Computed values

Compound, Space group, System, lab value, Functional, Remark, Result
Sr2AgMoO6, "P21/c, #14", -, -, r2SCAN, elastically unstable, elastic constant (C11) 173 GPa; elastic constant (C12) 94.4 GPa; elastic constant (C13) 85.4 GPa; elastic constant (C22) 151 GPa; elastic constant (C23) 84.0 GPa; elastic constant (C33) 237 GPa
zincblende indium(III) phosphide, -, (1 1 0) slab, "surface energy = 0.86 J/m² (single crystal, (110) face, indentation bend fracture)", r²SCAN+rVV10, -, surface energy 0.85 J/m²